## tetragonal ZnBeTe2 (space group I-42d)
time-dependent r2SCAN results
main EELS peak energy (TDDFT): 16.2 eV

## rhombohedral Ti3VMo (space group R3m)
DFT (r2SCAN) results
net magnetization: 0.00 μB/atom

## Ni3Cu3Te (space group P63/mmc)
DFT (r2SCAN) results
remark: the magnetic order is undecided
largest atomic magnetic moment: 0.40 μB
saturation magnetisation μ_0M_s: 0.09 T
spin polarization ratio at the Fermi energy (absolute value): 21 %
energetic preference for ferromagnetism over the lowest-lying alternative ordering: 3 meV per magnetic atom

## ScAsTe (space group P4/nmm)
DFT (r2SCAN) results
compression modulus: 70 GPa

## rhombohedral Hf2Rh3Sn2 (space group R3m)
DFT (r2SCAN) results
logarithmic volume derivative of the magnetic moment: 0.43
bulk modulus of elasticity: 169 GPa

## La2C2Se (space group C2/c)
DFT (r2SCAN) results
elastic tensor component C11: 120 GPa
elastic tensor component C12: 59.6 GPa
elastic tensor component C13: 52.5 GPa
elastic tensor component C22: 101 GPa
elastic tensor component C23: 51.6 GPa
elastic tensor component C33: 119 GPa

## rhombohedral BaZn3V2O8(OH)2 (space group R-3m)
DFT (r2SCAN) results
modulus of rigidity (G): 38.5 GPa
E: 103 GPa
ν: 0.33
volumetric mass density: 4.65 g/cm³
bulk modulus of elasticity: 101 GPa
elastic anisotropy (universal index): 0.31

## orthorhombic LaTaO4, Ir-for-Ta substitution (Ir_Ta), 1 out of 4
hybrid DFT (HSE06) results
energy of substitution: 8.86 eV

## monoclinic Sr2Cr2O7 (space group C2/m)
r2SCAN+U results
bulk/shear modulus ratio: 3.28
speed of longitudinal sound waves: 5.06 km/s
sound velocity vT (shear mode): 2.36 km/s
average elastic wave velocity vm: 2.65 km/s
TD: 312 K
minimum lattice contribution to the thermal conductivity: 0.85 W m⁻¹ K⁻¹

## tetragonal ordered BaHf0.5Zr0.5N2 (space group P4mm)
DFT (r2SCAN) results
remark: signs depend on the cell's orientation
ionic Pockels tensor component r51^ion: 1.27 pm/V
ionic Pockels tensor component r33^ion: -0.20 pm/V
ionic Pockels tensor component r13^ion: 0.24 pm/V

## orthorhombic Ag2SbGaSe4 (space group Aem2)
DFT (r2SCAN) results
mean atomic volume: 27.9 Å³ per atom

## orthorhombic SrLaPdAg (space group Amm2)
DFT (r2SCAN) results
mean atomic volume: 28.1 Å³ per atom

## monoclinic MgAg4Sb (space group C2/m)
DFT (r2SCAN) results
worst-axis ρ0λ: 24.3 ×10⁻¹⁶ Ω m²

## orthorhombic NaB12CP (space group Ima2)
r2SCAN shifted to the HSE06 gap results
refractive index in the long-wavelength limit: 2.59
high-frequency dielectric constant: 6.73
real refractive index (589 nm): 2.68
double refraction at long wavelengths: 0.012
589 nm birefringence: 0.014
νd: 26

## amorphous Ta94Hf6 oxide
r2SCAN+rVV10 results
remark: a learned potential made the glass; this method failed its lab check; its conductivities tend to be low
thermal conductivity (Allen-Feldman, 300 K): 0.658 W m⁻¹ K⁻¹
thermal diffusivity (300 K): 0.301 mm²/s

## Nb2PdSe2S4 (space group C2/m)
r2SCAN+rVV10 results
compression modulus: 44 GPa